DFT results

r²SCAN+U+rVV10 run on Ni2Mo3Cl14 (P-1) finished: largest atom-resolved magnetic moment = 2.07 μB
HSE06 + spin-orbit coupling run on ZrRu3C (Pm-3m) finished: intrinsic σ/τ at 300 K = 330 ×10¹⁸ per Ω m s, intrinsic σ/τ at 600 K = 330 ×10¹⁸ per Ω m s, intrinsic σ/τ at 900 K = 340 ×10¹⁸ per Ω m s
r2SCAN run on Ca2ZrO4 (Pbam, No. 55) finished: r2SCAN-BTE κ_l ∥ a at 300 K = 6.79 W/(m·K), b-axis lattice thermal conductivity at 300 K from the Boltzmann transport equation with r2SCAN = 6.38 W/(m·K), c-axis lattice thermal conductivity at 300 K from the Boltzmann transport equation with r2SCAN = 13.33 W/(m·K), Λ_50 at 300 K (phonon BTE, r2SCAN) = 25.4 nm, average LTC at 300 K excluding isotope scattering, from r2SCAN Boltzmann transport calculations = 8.94 W/(m·K), τ_4ph⁻¹/τ_tot⁻¹ for heat-carrying modes (r2SCAN-BTE, T = 300 K) = 6.2 %
r²SCAN+U run on Bi3NiMn2O9 (C2/c) finished: magnitude of the Mn quadrupole coupling constant = 14.1 MHz, highest nuclear quadrupole resonance frequency of manganese = 4.13 MHz
r2SCAN run on CaNi (Pnma, No. 62) finished: shortest Ni–Ni bond length = 2.23 Å, minimum Ca–Ni interatomic distance = 2.86 Å
HSE06 run on SrTaO2 (C2/m, No. 12) finished: N(E) within ~0.2 eV of E_F = 0.351 states/eV per atom, mean magnitude of the group velocity on the Fermi surface = 5.380 10⁵ m/s
r2SCAN run on FePt2Ag (P4/mmm, No. 123) finished: volume per atom = 15.1 Å³/atom
r²SCAN+rVV10 run on film of AlB2(10-12) on YVO4(100) finished: minimum distance across the interface d_min = 1.82 Å, interface dipole barrier = 0.403 eV
PBEsol run on ordered Cu5Al0.5In0.5 (P-62m, No. 189), 2 + 2 superlattice finished: N(E) within ~0.4 eV of E_F = 0.286 states/eV per atom
r2SCAN run on pyrite-type ZnSe2 (Pa-3) finished: mean phonon frequency ⟨ω⟩ for Zn atoms = 103 1/cm, mean phonon frequency ⟨ω⟩ for Se atoms = 149 1/cm
r²SCAN+rVV10 run on La3ScO6 (R-3), (21-34) surface finished: γ_surf = 1.11 J/m^2
r2SCAN run on Eu2TlIn3 (P3m1, No. 156) finished: E_form = -0.59 eV/atom
r²SCAN and HSE06 run on NiSnOS (P-1) finished: static dielectric constant ε_0 = 25.7
r²SCAN with HSE06 band edges run on aragonite-type BaCO3, Cu interstitial defect, in the growth that favours it most (remark: further charges may be stable) finished: defect formation energy ΔH_D,q (q = 0, E_F = E_V) = 4.07 eV, defect formation energy ΔH_D,q (q = -1, E_F = E_V) = 8.50 eV
r2SCAN run on KLi3B4O8 (R-3, No. 148) finished: root mean square atomic displacement (O, ∥ c, 298 K) = 0.092 Å, root-mean-square displacement of oxygen perpendicular to the c axis at 298 K = 0.088 Å
vdW-DF2 run on La2NiGa4Ge2 (I4/mmm, No. 139) finished: volume per atom = 23.6 Å³/atom
r2SCAN run on La2GaSbO7 (Imma, No. 74), at 300 K finished: ω at 50% κ_ph accumulation (100 nm grains) = 77 1/cm, ω at 90% κ_ph accumulation (100 nm grains) = 266 1/cm
r²SCAN+rVV10 run on Ta2Se5 (P21/m), no spin finished: calculated density = 7.85 g cm⁻³, atomization energy per atom = 5.13 eV/atom, density of states at the Fermi energy = 0.191 per eV per atom
r2SCAN run on five-layer Aurivillius Ca2Bi4Ti5O18 finished: electric field gradient (EFG) V_zz at calcium nuclei = 1.77 ×10²¹ V/m², electric field gradient asymmetry η at the calcium nucleus = 0.63, magnitude of the Ca quadrupole coupling constant = 1.74 MHz, highest nuclear quadrupole resonance frequency of calcium = 0.358 MHz
r2SCAN run on MgZn3Te4 (P-43m) finished: bulk modulus K = 46 GPa
r2SCAN run on Pt2AgIn4 (R-3m) finished: E_form = -0.43 eV/atom
r²SCAN+rVV10 run on Y4CTe3 (Cmmm, No. 65) finished: ε_2 at 0.5 eV excluding the intraband (Drude) term = 19, ε_2 at 0.75 eV excluding the intraband (Drude) term = 15, ε_2 at 1 eV excluding the intraband (Drude) term = 6.7, ε_2 at 1.25 eV excluding the intraband (Drude) term = 5.9, ε_2 at 1.5 eV excluding the intraband (Drude) term = 6.1, ε_2 at 2 eV excluding the intraband (Drude) term = 7.5
r²SCAN+U run on RbFeCr2O8 (Pnma) finished: energy above the hull (EAH) = 0.0 meV atom⁻¹, calculated density = 3.53 g cm⁻³
PBEsol run on PtGeSi (F-43m, No. 216) finished: calculated band-gap energy = 0.00 eV